Computed values

sodium aluminum dioxide (NaAlO$_2$) (I-42d) by r²SCAN+rVV10, harmonic → ω$_{upper}$/ω$_{lower}$ of the lowest phonon gap (r2SCAN, 1 if none) 1.1, zero-point energy E$_{ZP}$ from r2SCAN phonons 75.9 meV atom⁻¹, r²SCAN-calculated S$_{vib}$ at 298 K 70.8 J/(mol K) [measured: NaAlO2 (Pna21): standard entropy = 70.7 J/(mol K) (298 K)]